Calculated properties

Ag3Te2Cl2 (space group C2/m); r2SCAN+rVV10; ρλ product along the least favorable axis: 85.6 ×10⁻¹⁶ Ω m²
Rh6Ga5Si (space group Immm, no. 71); r2SCAN meta-GGA; ρλ product along the least favorable axis: 18.0 ×10⁻¹⁶ Ω m²
La5Sn3I (space group P63/mcm, no. 193); r2SCAN meta-GGA; ρλ product along the least favorable axis: 99.0 ×10⁻¹⁶ Ω m²; degree of transport spin polarisation: 91 %
Mg3Ni2Ga3 (space group Cmcm); r2SCAN meta-GGA; ρλ product along the least favorable axis: 19.5 ×10⁻¹⁶ Ω m²